Formula & Space group & System & Theory & Energy relative to the unstrained cell [meV/atom] & Mean in-plane stress, positive in tension [GPa] \\
\hline
TaP & I4$_1$md, No. 109 & +0.8% biaxial strain in the (001) plane & MACE-MPA-0 (machine-learned potential) & 2.411 & 3.123 \\